Simulation summary

With r2SCAN meta-GGA, we obtain for LuPtGa (Pnma, No. 62) a unit cell volume of 222.5 Å³, a number of atoms in the cell of 12 and a volume per atom of 18.54 Å³. With r2SCAN+SOC, we obtain for Cr3Si-type V3Pt a unit cell volume of 109.3 Å³, a number of formula units Z of 2 and a volume per atom of 13.66 Å³. With DFT (PBE), we obtain for skutterudite LaRu4P12 a unit cell volume (34 atoms) of 532.1 Å³. Calculations on MoSeS (molybdenum sulfoselenide) (P-6m2, No. 187) with r2SCAN+D4 yield a unit cell volume of 116.5 Å³ and a number of formula units Z of 2. Calculations on SrRuAs (P4/nmm, No. 129) with r2SCAN+D3(BJ) yield a unit cell volume (Z = 2) of 149.7 Å³ and a volume per atom of 24.95 Å³. Calculations on MoSi2-type Au2Al (I4/mmm, No. 139) with EAM (force field) yield a unit cell volume (6 atoms) of 104.2 Å³. With SevenNet-l3i5 (machine-learned potential), we obtain for ScGaN2 (P4/mmm, No. 123) a unit cell volume of 43.39 Å³, a number of atoms in the cell of 4 and a volume per atom of 10.85 Å³. Calculations on Ca5Mg4Y (P4/mmm, No. 123) with PET-OMat-S (machine-learned potential) yield a unit cell volume of 323.8 Å³, a number of atoms in the cell of 10 and a volume per atom of 32.38 Å³. Calculations on defect chalcopyrite HgGa2Se4 (I-4) with B3LYP yield a unit cell volume (Z = 2) of 392.6 Å³ and a volume per atom of 28.04 Å³. With vdW-DF2, we obtain for ScPdGa (P-6m2, No. 187) a unit cell volume of 57.05 Å³, a number of atoms in the cell of 3 and a volume per atom of 19.02 Å³. With r2SCAN meta-GGA, we obtain for NaZnAs (P-6m2, No. 187) a unit cell volume (3 atoms) of 67.39 Å³ and a volume per atom of 22.46 Å³. With DFT (PBEsol), we obtain for GeSi3C3Sn (Pmm2) a unit cell volume of 110.7 Å³ and a number of formula units Z of 1. Calculations on Mn4VN5 (I-4, No. 82) with r2SCAN meta-GGA yield a unit cell volume of 225.0 Å³ and a number of atoms in the cell of 20. Calculations on HfTiB4 (Immm, No. 71) with r2SCAN+D3(BJ)-ATM+SOC yield a unit cell volume of 110.1 Å³ and a number of formula units Z of 2. With r2SCAN meta-GGA, we obtain for Rh (elemental rhodium) (Pm-3m, No. 221) a unit cell volume of 15.85 Å³ and a number of atoms in the cell of 1. Calculations on SrCaCo8Sn4 (I422, No. 97) with SevenNet-0 (machine-learned potential) yield a unit cell volume (28 atoms) of 475.6 Å³.